DFT results

r2SCAN+DMFT at 600 K with a fixed double counting gives Co<sub>4</sub>NiGa<sub>5</sub> in P4/m, no. 83 (double counting: fixed, kelvin: 600) a magnetic-ion character at the poorer band edge in DMFT, set to 0 if gapless or if a wide band determines the gap of 0.00 %.
r2SCAN+U predicts that alpha-Fe<sub>2</sub>SiO<sub>4</sub> has a theoretical E<sub>g</sub>^dir of 2.57 eV.
DFT-r2SCAN gives AgZn<sub>2</sub>I<sub>5</sub> in P1, no. 1 (at 1.5 GPa) a lowest zone-center optical phonon frequency (negative if imaginary) of 20.44 cm^-1, an average electronic part of the relative permittivity of 4.763 and a static refractive index n(0) averaged over directions of 2.182.
DFT-r2SCAN predicts that ScNbO<sub>4</sub> in C2/m, no. 12 (at a temperature of 600 K) has a median heat-carrier MFP of 16 nm, a median velocity of the phonons responsible for heat conduction of 3.5 km s⁻¹ and a median relaxation time τ of the heat carriers of 3.5 ps.
PET-OMat-S (machine-learned potential) predicts that V6Ru7 in R-3m (-0.75% uniaxial strain along [0001]) has an elastic strain energy of 0.418 meV per atom and a tension-positive uniaxial stress of -1.248 GPa.
DFT-r2SCAN predicts that Sr<sub>2</sub>MgCu<sub>4</sub>Sn<sub>3</sub> in P-4m2, no. 115 has a hyperbolic window width of 0.00 eV and an interband ε<sub>2</sub> averaged over 800–2500 nm of 27.
DFT-r2SCAN predicts that NaAlAs<sub>2</sub>O<sub>7</sub> in P2<sub>1</sub>/c, no. 14 has a formation energy of -2.0 eV atom⁻¹.
DFT-r2SCAN gives FrNaCdSe2 in I-4m2 a band gap E<sub>g</sub> neglecting spin-orbit coupling (r2SCAN) of 1.71 eV.
DFT-r2SCAN predicts that the (010) Ba<sub>2</sub>AgSi<sub>3</sub> surface in Fddd, no. 70 (outermost layer Ag (out of AgSi<sub>2</sub>), subsurface Si, 2 Si (out of AgSi<sub>2</sub>), 4 Ba, AgSi<sub>2</sub>, Si, Si, AgSi<sub>2</sub> and 4 Ba) has an outward displacement of the outermost Ag atoms relative to the slab centre of -0.45 angstrom.
HSE06 + SOC gives electrons in SrGe(PO4)2 in C2/m a thermopower S with 1e+18 carriers/cm³ at 900 K of -635 uV/K, a thermopower S with 1e+19 carriers/cm³ at 900 K of -438 uV/K, a thermopower S with 1e+20 carriers/cm³ at 900 K of -255 uV/K and a thermopower S with 1e+21 carriers/cm³ at 900 K of -120 uV/K.
DFT-r2SCAN predicts that the (100) B1 BaTe surface has a specific surface energy of 0.3 J m⁻².
r2SCAN+U predicts that sarcopside Fe3(PO4)2 in P21/c has a ratio of bulk to shear moduli (K/G) of 2.27, a longitudinal sound velocity of 6.31 km s⁻¹, a transverse sound velocity of 3.32 km s⁻¹, a Debye sound velocity v<sub>D</sub> of 3.72 km s⁻¹, a T<sub>D</sub> of 487 K and an amorphous limit of the lattice thermal conductivity of 1.4 W/mK.